Computed values

crystal  symmetry  case  theory  remark  result
bixbyite In2O3  Ia-3  -  PBEsol  doubtful  ε(0) 11.4
rhombohedral Cu2PtMgSc4  R-3m  -  r2SCAN  -  DOS at E_F 0.67 per eV per atom
orthorhombic AlFeF5  Immm  -  r2SCAN+U  has imaginary modes  most imaginary phonon frequency -39 cm^-1; maximum phonon frequency 782 cm^-1; maximum longitudinal phonon frequency at the Gamma point 782 cm^-1
triclinic MoW3Cu4O16  P1  -  r2SCAN  -  effective mass of electrons at an angle of 7° to the normal of the (100) plane 4.5 mₑ; electron effective mass at 8° from the b axis 16 mₑ
tetragonal Cu2AgI4  P-42m  -  optB86b-vdW  doubtful: it includes the strain energy of another functional's geometry  formation energy per atom -0.44 eV atom⁻¹
rhombohedral Cu8AgSe6  R-3  Te_{Se} defect, on 1 of 12 sublattice sites  PBEsol  -  density of states N(E) averaged over approximately E_F ± 0.4 eV 0.486 states/eV per atom
hexagonal Ni2Ge(10-10)  P63/mmc  top layer NiGe, then 2 Ni  r2SCAN  -  out-of-plane displacement of outer nickel atoms (positive away from the slab centre) -0.06 Å; out-of-plane displacement of outer germanium atoms (positive away from the slab centre) 0.02 Å
film of Ta2N(11-2-1) on Ta2C(01-11)  -  -  r2SCAN+rVV10  -  interfacial work of separation 5.62 J/m^2; minimum atom–atom distance between film and substrate 2.15 Å; work function of Ta2N minus that of Ta2C -0.22 eV
monoclinic ReSrO4F  C2/m  -  r2SCAN shifted to the HSE06 gap  -  n(0) 1.69; high-frequency dielectric constant ε_∞ 2.84; refractive index at 589 nm 1.71; zero-frequency electronic birefringence Δn(0) 0.036; optical anisotropy Δn (589 nm) 0.038; reciprocal dispersive power 35
SrAg2SiSe2S2  C2  -  r2SCAN  -  ratio of bulk to shear moduli (K/G) 2.68; longitudinal sound velocity 3.71 km/s; v_t 1.85 km/s; average sound velocity 2.08 km/s; Debye temperature θ_D 215 K; κ_ph,min 0.50 W/m-K
Ag4TeO5  I4/m  -  r2SCAN  -  bulk modulus B 93 GPa
hexagonal Co6WV  P-6m2  -  r2SCAN  -  volume per atom 11.1 Å3/atom
orthorhombic AgCNS  -  +2% [001] uniaxial strain  HSE06  -  theoretical lowest direct bandgap 3.566 eV
monoclinic CuCaBaO3  C2/m  -  r2SCAN  without LO-TO splitting  highest Γ-point phonon frequency 531 cm^-1
C8H13NO7  P-1  -  HSE06  -  theoretical direct band gap 4.45 eV; theoretical band-gap energy (incl. SOC) 4.34 eV
monoclinic ZnAu4Cu5  C2/m  -  r2SCAN  -  DOS at E_F 0.30 per eV per atom